{"compound": "Ti4PN2S", "space_group": "P-6m2", "method": "r2SCAN", "maximum sulfur nuclear quadrupole resonance (NQR) frequency [MHz]": 2.52}
{"compound": "BaLaGe", "space_group": "Cmcm", "method": "r2SCAN", "maximum lanthanum nuclear quadrupole resonance (NQR) frequency [MHz]": 30.0, "principal EFG component V_zz at the Ge site [×10²¹ V/m²]": -7.18, "unsigned quadrupole coupling constant (QCC) of Ge [MHz]": 34.0, "maximum germanium nuclear quadrupole resonance (NQR) frequency [MHz]": 5.56}